First-principles data

## Ba2 O6 Pb1 Th1 (space group R-3)
DFT-r2SCAN results
volume of the unit cell (hexagonal axes, 30 atoms): 510.9 Å³
volume per atom: 17.03 Å³

## SiGe2P4 (space group Fd-3m)
DFT-PBEsol results
unit-cell volume: 1023 Å³
number of formula units Z: 8
volume per atom: 18.27 Å³

## Nb1 O3 Rb1 (space group R3m)
r2SCAN+U results
cell volume (hexagonal axes): 205.8 Å³
number of atoms in the cell: 15

## ZrV3O6 (space group R-3)
MACE-MPA-0 (machine-learned potential) results
conventional cell volume (hexagonal axes, Z = 6): 826.9 Å³